| Compound | Space group | Theory | Result |
|---|---|---|---|
| ordered In0.5Al0.5P0.5Sb0.5 | P3m1 | DFT (PBE) | cell volume V (4 atoms) 111.8 Å³ |
| ordered Cs0.5K0.5MgSb0.25As0.75 | I4mm | mBEEF | cell volume V 749.3 Å³; number of atoms in the cell 24 |